SCAN run on Ta3W5 [Cmmm, No. 65] finished: volume of the unit cell (16 atoms) = 258.1 Å³, volume per atom = 16.13 Å³
PBEsol run on antifluorite K2Te finished: volume of the unit cell = 531.3 Å³, number of formula units Z = 4, volume per atom = 44.28 Å³
PET-MAD-S 1.6 (machine-learned potential) run on Zr4V4SiGe3 [I4mm, No. 107] finished: volume of the unit cell = 403.7 Å³, number of formula units Z = 2, volume per atom = 16.82 Å³
rVV10 run on VMoNbS6 [Cm, No. 8] finished: volume of the unit cell = 334.7 Å³, number of atoms in the cell = 18